Computed values

With r2SCAN meta-GGA, we obtain for TbMgGa3 (I-4m2) a mean energy of a set of vacancies of 0.13 eV.
With r2SCAN meta-GGA, we obtain for ZrGe$_2$ (P6$_2$22) a mean energy of a set of vacancies of 2.10 eV.
With r2SCAN meta-GGA, we obtain for YGa (Cmcm) a mean energy of a set of vacancies of 2.22 eV.
With r2SCAN meta-GGA, we obtain for Co5Ni7 (Cmmm) a mean energy of a set of vacancies of 1.65 eV.
Calculations on La2MgBi2 (I4/mmm) with r2SCAN meta-GGA yield a mean energy of a set of vacancies of 1.04 eV.
Calculations on Zr$_{10}$Al$_3$Sb$_3$ (P$\bar{6}$2m) with r2SCAN meta-GGA yield a mean energy of a set of vacancies of 2.33 eV.
Calculations on Rh$_2$CuSn$_2$ (Pmma) with r²SCAN+rVV10 yield a mean energy of a set of vacancies of 1.14 eV.
With r2SCAN meta-GGA, we obtain for Ni$_5$Al$_3$ (Cmmm) a mean energy of a set of vacancies of 1.31 eV.
Calculations on Sc2CoIrSi2 (Pmc21) with r2SCAN meta-GGA yield a mean energy of a set of vacancies of 2.30 eV.